When a substitutional Fe impurity at the Sn site in TiSnO$_4$ (space group Cm) (Wyckoff site 2a, x = 0.68, y = 0, z = 0.65) is calculated with r2SCAN with HSE06 band edges (remark: further charges may be stable), the transition level above valence band (+1/0) is 1.20 eV, the transition level below conduction band (+1/0) is 2.47 eV, the transition level above valence band (0/-1) is 1.32 eV, the transition level below conduction band (0/-1) is 2.35 eV, the transition level above valence band (-1/-2) is 3.01 eV and the transition level below conduction band (-1/-2) is 0.66 eV.
When a substitutional F impurity at the S site in hexagonal Ga$_2$S$_3$ (Wyckoff site 6a, x = 0.01, y = 0.67, z = 0.71) is calculated with HSE, the transition level above valence band (+1/-1) is 1.96 eV and the transition level below conduction band (+1/-1) is 0.96 eV.
When Te vacancy in BiSb3Te6 (space group P21/m) (site 2e at 0.57 0.25 0.89) is calculated with HSE (remark: further charges may be stable), the transition level above valence band (+2/0) is 0.39 eV and the transition level below conduction band (+2/0) is 0.22 eV.
When a substitutional Mg impurity at the In site complexed with a F interstitial defect in bixbyite In$_2$O$_3$ is calculated with r²SCAN (remark: Mg_In–F_i can rearrange into a lower defect), the transition level above valence band (-1/-2) is 0.97 eV.
We ran HSE on a substitutional Co impurity at the Sb site in Ba$_2$BiSbO$_6$ (space group C2/m) and found that its transition level above valence band (0/-1) is 0.58 eV and its transition level below conduction band (0/-1) is 2.23 eV.
We ran HSE on interstitial Sr in SrNb2O6 (space group P21/c) (remark: further charges may be stable) and found that its transition level above valence band (+2/+1) is 4.20 eV and its transition level below conduction band (+2/+1) is 0.34 eV.
When a N interstitial defect in amorphous Sc$_{40}$O$_{60}$ (averaged over sites) is calculated with HSE (remark: this method failed its lab check; a learned potential made the glass), the transition level above valence band (-2/-3) is 2.66 eV, the transition level below conduction band (-2/-3) is 2.81 eV, the transition level above valence band (+1/-1) is 2.58 eV, the transition level below conduction band (+1/-1) is 2.88 eV, the transition level above valence band (-1/-3) is 3.00 eV and the transition level below conduction band (-1/-3) is 2.47 eV.
We ran DD-RSH-CAM on a native Hf interstitial in Ca$_2$HfO$_4$ (space group Pbam) (remark: further charges may be stable) and found that its transition level above valence band (+1/0) is 6.22 eV and its transition level below conduction band (+1/0) is 0.78 eV.
We ran r2SCAN with HSE06 band edges on a substitutional O impurity at the N site in LiN$_3$ (space group C2/m) (Wyckoff position 4i (0.38, 0, 0.26)) and found that its transition level above valence band (+1/0) is 1.78 eV, its transition level below conduction band (+1/0) is 3.24 eV, its transition level above valence band (0/-1) is 2.30 eV, its transition level below conduction band (0/-1) is 2.72 eV, its transition level above valence band (-1/-2) is 4.63 eV and its transition level below conduction band (-1/-2) is 0.39 eV.
We ran PBE0 on a substitutional Al impurity at the Si site complexed with a substitutional Mg impurity at the Si site in alpha-quartz SiO$_2$ (space group P3$_2$21) (remark: Al_Si–Mg_Si(-3) may not be converged) and found that its transition level above valence band (-2/-3) is 5.32 eV.
We ran DD-RSH-CAM on a substitutional C impurity at the P site in BeCdSi$_2$P$_4$ (space group I$\bar{4}$) (remark: further charges may be stable) and found that its transition level above valence band (+1/-1) is 0.13 eV and its transition level below conduction band (+1/-1) is 1.95 eV.
We ran HSE on F on O's site next to Sc on Hf's site in monoclinic HfO2 (space group P21/c) and found that its transition level above valence band (+1/0) is 0.22 eV, its transition level below conduction band (+1/0) is 5.47 eV, its transition level above valence band (0/-1) is 5.67 eV and its transition level below conduction band (0/-1) is 0.02 eV.
When a substitutional Cl impurity at the O site complexed with a substitutional N impurity at the O site in cuprite Cu$_2$O is calculated with HSE (remark: Cl_O–N_O(-1) has rearranged away from the named sites; Cl_O–N_O can rearrange into a lower defect), the transition level above valence band (0/-1) is 1.75 eV and the transition level below conduction band (0/-1) is 0.28 eV.
Experimentally, SiC (6H, P63mc) has a defect level above the valence band of 0.42 eV (for Be, acceptor, shallow Be centres, Be on Si site) and a defect level above the valence band of 320 meV (for Be, 280 to 420 K, acceptor, photoluminescence). Experimentally, SiC (phase not stated) has a defect level above the valence band of 0.62 eV (for Be, acceptor, second of two levels, thermal activation energy at low concentration) and a defect level above the valence band of 0.42 eV (for Be, Hall mobility, acceptor, one of two levels of double acceptor, simplified analysis, Hall measurements). We ran HSE on Be on Si's site in 3C-SiC (space group F-43m) (remark: further charges may be stable) and found that its transition level above valence band (0/-1) is 0.48 eV, its transition level below conduction band (0/-1) is 1.75 eV, its transition level above valence band (-1/-2) is 1.28 eV and its transition level below conduction band (-1/-2) is 0.95 eV.
When a missing In atom in In$_6$WO$_{12}$ (space group R$\bar{3}$) is calculated with r2SCAN with HSE06 band edges, the transition level above valence band (+3/+2) is 0.58 eV, the transition level below conduction band (+3/+2) is 3.12 eV, the transition level above valence band (+2/+1) is 1.55 eV, the transition level below conduction band (+2/+1) is 2.15 eV, the transition level above valence band (+1/0) is 1.65 eV and the transition level below conduction band (+1/0) is 2.04 eV.
When a substitutional Mn impurity at the Ta site in M'-type LuTaO$_4$ is calculated with r2SCAN with HSE06 band edges (remark: further charges may be stable), the transition level above valence band (+1/0) is 1.10 eV, the transition level below conduction band (+1/0) is 4.65 eV, the transition level above valence band (0/-1) is 1.84 eV, the transition level below conduction band (0/-1) is 3.91 eV, the transition level above valence band (-1/-2) is 3.50 eV and the transition level below conduction band (-1/-2) is 2.25 eV.
When a substitutional Al impurity at the Mg site in corundum-type Mg$_4$Ta$_2$O$_9$ (space group P$\bar{3}$c1) (Wyckoff position 4d (1/3, 2/3, 0.31)) is calculated with HSE (remark: further charges may be stable), the transition level above valence band (+1/0) is 5.35 eV, the transition level below conduction band (+1/0) is 0.69 eV, the transition level above valence band (0/-1) is 5.58 eV and the transition level below conduction band (0/-1) is 0.46 eV.
When Al on Zn's site in Zn2SnO4 (space group P4122) (site 4a at 0 0.22 0) is calculated with HSE, the transition level above valence band (+1/0) is 3.29 eV and the transition level below conduction band (+1/0) is 0.03 eV.
We ran DD-RSH-CAM on a H interstitial defect in luzonite-type In$_3$GaAs$_4$ (space group P$\bar{4}$3m) and found that its transition level above valence band (+1/0) is 0.66 eV and its transition level below conduction band (+1/0) is 0.00 eV.
We ran HSE on a substitutional In impurity at the Ga site complexed with a H interstitial defect in wurtzite GaN and found that its transition level above valence band (+1/-1) is 2.83 eV and its transition level below conduction band (+1/-1) is 0.37 eV.
We ran r2SCAN+rVV10 with HSE06 band edges on a substitutional Mg impurity at the Bi site in Bi$_2$S$_6$O$_{21}$ (space group P$\bar{1}$) (Wyckoff position 2i (0.34, 0.41, 0.72)) (remark: further charges may be stable) and found that its transition level above valence band (0/-1) is 1.99 eV and its transition level below conduction band (0/-1) is 4.03 eV.
When interstitial Li in PdSe (space group P42/mbc) is calculated with HSE, the transition level above valence band (+1/0) is 0.91 eV and the transition level below conduction band (+1/0) is 0.01 eV.
We ran r2SCAN with HSE06 band edges on a substitutional F impurity at the O site in β-ZnC$_2$O$_4$ (4e Wyckoff site, (x, y, z) = (0.2, 0.2, 0.82)) (remark: further charges may be stable) and found that its transition level above valence band (+1/0) is 3.24 eV, its transition level below conduction band (+1/0) is 1.94 eV, its transition level above valence band (0/-1) is 4.09 eV and its transition level below conduction band (0/-1) is 1.09 eV.
When an In-on-Ag antisite defect in AgInSeS (space group Cc) is calculated with HSE (remark: further charges may be stable), the transition level above valence band (+2/+1) is 1.16 eV, the transition level below conduction band (+2/+1) is 0.06 eV, the transition level above valence band (+1/0) is 1.21 eV and the transition level below conduction band (+1/0) is 0.01 eV.